DFT results

Within r2SCAN, monoclinic MnPdVSe4 (#8) is found to have a volume of the unit cell of 284.5 Å³ and a number of atoms in the cell of 14.